Computed values

We ran HSE06 on CdHg2ZnTe4 (I-4) and found that its cell volume V is 536.8 Å³, its number of formula units Z is 2 and its volume per atom is 33.55 Å³.
We ran r2SCAN+rVV10 on NRa3Sb (Pm-3m) and found that its cell volume V is 181.1 Å³ and its number of atoms in the cell is 5.
When GeO6PbTi2 (I4mm) is calculated with r2SCAN, the cell volume V (20 atoms) is 261.8 Å³.
When TiSiO4 (P21) is calculated with PBEsol, the cell volume V (12 atoms) is 246.4 Å³ and the volume per atom is 20.54 Å³.